Calculated properties

When SrRhGe (P4/nmm) is calculated with r2SCAN+rVV10, the field gradient Vzz (Ge) is 1.33 ×10²¹ V/m², the field gradient's asymmetry (Ge) is 0.00, the quadrupole coupling size (Ge) is 6.33 MHz and the highest NQR line (Ge) is 1.05 MHz.